DFT results

[r²SCAN+rVV10 with HSE06 band edges] cubic boron nitride (110)/Li2CeN2(10-11) interface: valence-band offset (film minus the substrate) = -1.51 eV, conduction-band offset (film minus the substrate) = 1.61 eV
[HSE06] AlInAs2(112) [zincblende (110)]/zinc tin phosphide (110) interface, coincidence cell 4 (remark: not checked against measurements): valence-band offset (film minus the substrate) = 0.24 eV, conduction-band offset (film minus the substrate) = -0.07 eV
[r²SCAN+rVV10 with HSE06 band edges] aluminum arsenide (110)/silver chloride (100) interface: valence-band offset (film minus the substrate) = 1.66 eV, conduction-band offset (film minus the substrate) = 1.29 eV
[r²SCAN+rVV10 with HSE06 band edges] KHgF3(110)/tin telluride (110) interface: valence-band offset (film minus the substrate) = -2.29 eV, conduction-band offset (film minus the substrate) = -0.373 eV
[r²SCAN+rVV10 with HSE06 band edges] potassium bismuth sulfide (10-14)/sodium iodide (110) interface: valence-band offset (film minus the substrate) = 0.181 eV, conduction-band offset (film minus the substrate) = -2.59 eV
[r²SCAN+rVV10 with HSE06 band edges] SrGeTeO6(11-22)/GST(0001) interface: valence-band offset (film minus the substrate) = -3.28 eV, conduction-band offset (film minus the substrate) = 1.63 eV
[r²SCAN+rVV10 with HSE06 band edges] xenon(100)/potassium tetrachloroplatinate (001) interface: valence-band offset (film minus the substrate) = -3.40 eV, conduction-band offset (film minus the substrate) = 0.498 eV
[r²SCAN+rVV10 with HSE06 band edges] F-43m BN(110) on Cc Ga2Se3(010): valence-band offset (film minus the substrate) = -2.25 eV, conduction-band offset (film minus the substrate) = 1.48 eV
[r²SCAN+rVV10 with HSE06 band edges] sodium telluride (111)/MgBe2N2(0001) interface: valence-band offset (film minus the substrate) = 0.782 eV, conduction-band offset (film minus the substrate) = -1.93 eV
[r²SCAN+rVV10 with HSE06 band edges] Pna21 MgSiN2(010) on Cmc21 Si2N2O(110): valence-band offset (film minus the substrate) = 1.23 eV, conduction-band offset (film minus the substrate) = 0.166 eV
[r²SCAN+rVV10 with HSE06 band edges] Pnma GeSe(100) on P-3m1 HfS2(0001): valence-band offset (film minus the substrate) = 1.28 eV, conduction-band offset (film minus the substrate) = 0.76 eV
[r²SCAN+rVV10 with HSE06 band edges] magnesium germanium arsenide (110)/silicon(111) interface: valence-band offset (film minus the substrate) = -0.335 eV, conduction-band offset (film minus the substrate) = 0.0622 eV
[r²SCAN+rVV10 with HSE06 band edges] I4/mmm BaO2(001) on Fm-3m Ba2MgWO6(100): valence-band offset (film minus the substrate) = 1.43 eV, conduction-band offset (film minus the substrate) = 0.999 eV
[r²SCAN+rVV10 with HSE06 band edges] magnesium fluoride (100)/magnesium oxide (100) interface: valence-band offset (film minus the substrate) = -4.87 eV, conduction-band offset (film minus the substrate) = -1.93 eV
[r²SCAN+rVV10 with HSE06 band edges] RbLaSe2(0001)/gallium arsenide (111)A interface, coincidence cell 3: valence-band offset (film minus the substrate) = 0.640 eV, conduction-band offset (film minus the substrate) = 2.20 eV
[r²SCAN+rVV10 with HSE06 band edges] cesium germanium iodide (11-20)/indium phosphide (110) interface: valence-band offset (film minus the substrate) = -0.238 eV, conduction-band offset (film minus the substrate) = -0.552 eV
[r²SCAN+rVV10 with HSE06 band edges] lanthanum copper oxyselenide (102)/ScAlN2(110) [wurtzite (10-10)] interface: valence-band offset (film minus the substrate) = 0.94 eV, conduction-band offset (film minus the substrate) = -0.65 eV
[r²SCAN+rVV10 with HSE06 band edges] lithium selenide (111)/bismuth tetratitanate (100) interface: valence-band offset (film minus the substrate) = 1.87 eV, conduction-band offset (film minus the substrate) = 1.99 eV
[r²SCAN+rVV10 with HSE06 band edges] R-3m Sb2Te3(0001) on R-3m Bi2Te3(0001): valence-band offset (film minus the substrate) = 0.513 eV, conduction-band offset (film minus the substrate) = 0.463 eV
[r²SCAN+rVV10 with HSE06 band edges] aluminum phosphide (100)/copper zinc germanium sulfide (001) interface: valence-band offset (film minus the substrate) = 0.91 eV, conduction-band offset (film minus the substrate) = 1.51 eV
[r²SCAN+rVV10 with HSE06 band edges] P-6m2 GaSe(0001) on Pa-3 SrN2O6(111): valence-band offset (film minus the substrate) = 4.47 eV, conduction-band offset (film minus the substrate) = 0.470 eV
[r²SCAN+rVV10 with HSE06 band edges] xenon difluoride (101)/titanium nickel tin (110) interface: valence-band offset (film minus the substrate) = -0.733 eV, conduction-band offset (film minus the substrate) = 2.55 eV
[r²SCAN+rVV10 with HSE06 band edges] Pm-3m LaAlO3(110) on C2/c Y2GeO5(20-1): valence-band offset (film minus the substrate) = -0.11 eV, conduction-band offset (film minus the substrate) = -1.11 eV
[HSE06] tetragonal barium titanate (100)/germanium(100) interface (remark: this method missed its lab check): valence-band offset (film minus the substrate) = -3.03 eV, conduction-band offset (film minus the substrate) = -0.47 eV [expt.: the interface of Ge with BaTiO3: conduction band offset = 0.1 eV (in size, approximate; epitaxial a-axis film on Ge with half-monolayer Sr template)]
[r²SCAN+rVV10 with HSE06 band edges] hexagonal gallium nitride (11-20)/silicon(110) interface, coincidence cell 2: valence-band offset (film minus the substrate) = -1.68 eV, conduction-band offset (film minus the substrate) = 0.402 eV [expt.: the interface of GaN with Si: valence band offset = 1.8 eV (in size), conduction band offset = 0.5 eV (in size)]
[r²SCAN+rVV10 with HSE06 band edges] magnesium aluminate (110)/orthorhombic barium titanate (010) interface, coincidence cell 2: valence-band offset (film minus the substrate) = -0.553 eV, conduction-band offset (film minus the substrate) = 3.20 eV
[r²SCAN+rVV10 with HSE06 band edges] aluminum phosphide (110)/tin dioxide (110) interface: valence-band offset (film minus the substrate) = 1.91 eV, conduction-band offset (film minus the substrate) = 1.32 eV
[r²SCAN+rVV10 with HSE06 band edges] InGaN2(100) [wurtzite (11-20)]/perovskite calcium stannate (010) interface: valence-band offset (film minus the substrate) = 1.75 eV, conduction-band offset (film minus the substrate) = -0.867 eV
[HSE06] boron phosphide (111)A/cubic gallium nitride (111)B interface, coincidence cell 4 (remark: not checked against measurements): valence-band offset (film minus the substrate) = 2.13 eV, conduction-band offset (film minus the substrate) = 1.06 eV
[r²SCAN+rVV10 with HSE06 band edges] monoclinic HZO(001) [ferroelectric hafnia (100)]/K2PtS2(001) interface: valence-band offset (film minus the substrate) = -4.66 eV, conduction-band offset (film minus the substrate) = -1.35 eV
[r²SCAN+rVV10 with HSE06 band edges] Cu2SiS3(010)/cadmium cyanamide (01-12) interface: valence-band offset (film minus the substrate) = 1.20 eV, conduction-band offset (film minus the substrate) = 0.11 eV
[r²SCAN+rVV10 with HSE06 band edges] gold(I) bromide (001)/cesium hydride (100) interface: valence-band offset (film minus the substrate) = -1.41 eV, conduction-band offset (film minus the substrate) = -2.13 eV